r²SCAN+U predicts that Li2V3Si3O10 in C2/c has a volume of the unit cell of 780.5 Å³, a number of formula units Z of 4 and a volume per atom of 10.84 Å³.
OFR2 gives CoTi₃Cu₄ in #99 a volume of the unit cell of 103.1 Å³ and a number of atoms in the cell of 8.
DFT (PBE) gives Ta₂Nb₃N₅ in #38 a volume of the unit cell of 218.8 Å³, a number of formula units Z of 2 and a volume per atom of 10.94 Å³.
DFT-LDA predicts that Cd₂SnSiAs₄ in #82 has a volume of the unit cell of 399.7 Å³ and a number of formula units Z of 2.
r2SCAN meta-GGA gives NaCr3O8 in C2/m a volume of the unit cell of 313.4 Å³, a number of atoms in the cell of 24 and a volume per atom of 13.06 Å³.
r²SCAN+rVV10 predicts that MgZnAs₂ in #14 has a volume of the unit cell (16 atoms) of 328.2 Å³ and a volume per atom of 20.51 Å³.
r2SCAN meta-GGA gives Sc₂MgRh₅B₂ in #127 a volume of the unit cell of 268.0 Å³ and a number of formula units Z of 2.
HSE06 hybrid DFT predicts that SmSnO in #129 has a volume of the unit cell of 128.9 Å³, a number of formula units Z of 2 and a volume per atom of 21.49 Å³.
r²SCAN+rVV10 predicts that YRhGa₂ in #63 has a volume of the unit cell of 285.9 Å³ and a number of formula units Z of 4.
DFT-LDA gives Zn₈S₇Se in #156 a volume of the unit cell of 302.5 Å³ and a number of formula units Z of 1.
DFT (PBEsol) gives L12 ZnPt3 in Pm-3m a volume of the unit cell of 58.20 Å³ and a number of formula units Z of 1.
HISS predicts that SrCa₂LaNi in #123 has a volume of the unit cell (Z = 1) of 186.8 Å³ and a volume per atom of 37.36 Å³.
DFT (PBE) predicts that AuZn₂ in #225 has a volume of the unit cell of 228.4 Å³ and a number of formula units Z of 4.
r2SCAN meta-GGA predicts that Sc₃Fe₂Si₃ in #63 has a volume of the unit cell (Z = 4) of 512.3 Å³ and a volume per atom of 16.01 Å³.
DFT-LDA gives Ir₅Au in #123 a volume of the unit cell of 85.69 Å³ and a number of atoms in the cell of 6.
PET-MAD-S 1.6 (machine-learned potential) predicts that LuCu₄Al₈ in #139 has a volume of the unit cell (Z = 2) of 382.1 Å³ and a volume per atom of 14.70 Å³.